[r²SCAN] Sc3Zn5 (I4/mmm), (114) surface, ending in Sc2Zn3 over ScZn2: tensile surface stress averaged over directions = 1.4 N/m
[r²SCAN] monoclinic HgZnS2(010) (#8), HgZnS2-terminated, with HgZnS2 beneath: tensile surface stress averaged over directions = 0.2 N/m
[r²SCAN] hexagonal Zr3Co2CuAl3(10-10) (#189), terminated by half a layer of ZrCuAl, with Al beneath: tensile surface stress averaged over directions = 1.3 N/m
[r2SCAN+rVV10] rock-salt lead selenide(210) (#225), PbSe-terminated, with PbSe beneath: tensile surface stress averaged over directions = 0.0 N/m
[r²SCAN] Heusler Pd2ZrAl(111) (#225), terminated by half a layer of Al, with Pd beneath: tensile surface stress averaged over directions = 0.6 N/m
[r²SCAN] monoclinic Sc2(SeO3)(SeO4)(TeO3) (#14), (100) facet, terminated by half a layer of O, with half a layer of O and Te beneath: tensile surface stress averaged over directions = 0.6 N/m
[r²SCAN] tetragonal Ti2CrRh(110) (#123), Ti2CrRh-terminated, with Ti2CrRh beneath: tensile surface stress averaged over directions = 1.1 N/m
[r²SCAN] C40 VSi2 (P6222), (10-11) surface, ending in half a plane of Si over Si: tensile surface stress averaged over directions = 2.5 N/m
[r²SCAN] cubic MnRu(110) (#221), MnRu-terminated, with MnRu beneath: tensile surface stress averaged over directions = 1.4 N/m
[r²SCAN] rhombohedral Nb2O3F3(0001) (#166), terminated by half a layer of F, with Nb beneath: tensile surface stress averaged over directions = -0.9 N/m
[r²SCAN] cubic double perovskite strontium chromium rhenium oxide(111), terminated by half a layer of Cr, with SrO3 beneath: tensile surface stress averaged over directions = -1.3 N/m
[r2SCAN+U] orthorhombic BaMnO(BO3) (#62), (100) facet, terminated by half a layer of O, with B beneath: tensile surface stress averaged over directions = -0.3 N/m
[r²SCAN] ScRh2Al (Fm-3m), (100) surface, ending in half a plane of Rh over ScAl: tensile surface stress averaged over directions = 2.0 N/m
[r²SCAN] tetragonal Cu4Ge(110) (#87), terminated by half a layer of Ge, with Cu beneath: tensile surface stress averaged over directions = 1.5 N/m
[r²SCAN] Co3Ga2Ge2 (Immm), (001) surface, ending in half a plane of Co over Ga: tensile surface stress averaged over directions = 0.5 N/m
[r²SCAN] beta′-Mg9Si5(10-10), terminated by 2 Mg, with Mg3Si3 beneath: tensile surface stress averaged over directions = 0.3 N/m
[r²SCAN] Chevrel-phase TbMo6S8(10-11), terminated by half a layer of Tb, with S beneath: tensile surface stress averaged over directions = -2.3 N/m
[r2SCAN+U] Cs2KTiF6 (Immm), (011) surface, ending in half a plane of K over Cs (remark: The ionisation energy lies outside the usual range, so it may be wrong): tensile surface stress averaged over directions = 0.2 N/m
[r²SCAN] monoclinic LaSi5(010) (#12), LaSi5-terminated, with LaSi5 beneath: tensile surface stress averaged over directions = 0.9 N/m
[r2SCAN+rVV10] CuPt-ordered InGaAs2 (R3m), (11-20) surface, ending in InGaAs2 over InGaAs2: tensile surface stress averaged over directions = 0.8 N/m
[r²SCAN] MoSi2-type Ti2Zn (I4/mmm), (103) surface, ending in Ti2Zn over Ti2Zn: tensile surface stress averaged over directions = 1.7 N/m
[r²SCAN] orthorhombic Mn2FeGe3(110) (#65), terminated by half a layer of MnGe, with Ge beneath: tensile surface stress averaged over directions = 0.7 N/m
[r²SCAN] hexagonal Ba3MnN3(10-10) (#176), Ba-terminated, with N beneath: tensile surface stress averaged over directions = 0.5 N/m
[r²SCAN] tetragonal TiNbC2(100) (#123), terminated by half a layer of NbC, with TiC beneath: tensile surface stress averaged over directions = 0.8 N/m